Simulation summary

r²SCAN+SOC run on Y2FeC (space group Immm), spins alternating (001) planes (remark: doubtful: it includes the strain energy of another functional's geometry) finished: total energy with respect to the ferromagnetically initialised solution = 59.21 meV per Fe atom